tetragonal ZnAu3Sc2Mg2 in P-4m2 / HSE06 / unit-cell volume (Z = 1) 147.1 Å³
cubic Pd20Pm3As6 in Fm-3m / r2SCAN / volume of the unit cell 1959 Å³ / number of atoms in the cell 116
Heusler Au2ZrIn in Fm-3m / r2SCAN / volume of the conventional unit cell (Z = 4) 310.2 Å³
tetragonal ZnFe2VN in P4/mmm / optB88-vdW (remark: not the ground state; doubtful) / volume of the unit cell (5 atoms) 55.18 Å³
monoclinic V2Ni9O12 in C2/m / r2SCAN+U / volume of the conventional unit cell 438.4 Å³ / number of atoms in the cell 46
tetragonal Pt4BeS5 in I-4m2 / r2SCAN / volume of the conventional unit cell (60 atoms) 1069 Å³
tetragonal Al7Ga in P4/mmm / r2SCAN / volume of the conventional unit cell 127.8 Å³ / number of formula units Z 1 / volume per atom 15.98 Å³
rhombohedral Al4CdAs4S in R3m / PET-MAD-S 1.6 (machine-learned potential) / cell volume V (hexagonal axes, Z = 3) 699.2 Å³
orthorhombic VTi2ZrSi4 in Pmmm / PET-OMat-S (machine-learned potential) / unit-cell volume 120.9 Å³ / number of formula units Z 1 / volume per atom 15.11 Å³
orthorhombic Zr2CsSe6 in Immm / r2SCAN / cell volume 482.4 Å³ / number of formula units Z 2
hexagonal CuCs3S in P6_3/mmc / r2SCAN / unit cell volume (10 atoms) 536.2 Å³
monoclinic Rh3W2Ta3Si4 in Pm / r2SCAN / unit cell volume 175.4 Å³ / number of formula units Z 1
tetragonal BiCs2OF5 in I4mm / PBEsol / cell volume 405.2 Å³ / number of atoms in the cell 18
rhombohedral Ti3Te2Se in R32 / PET-OMat-S (machine-learned potential) / unit-cell volume (hexagonal axes) 361.7 Å³ / number of formula units Z 3
monoclinic V2NiS6 in C2/m / r2SCAN+rVV10 / unit cell volume (Z = 2) 307.3 Å³ / volume per atom 17.07 Å³
tetragonal ZnPt2Ge3 in P-4m2 / r2SCAN / volume of the conventional unit cell (Z = 1) 106.6 Å³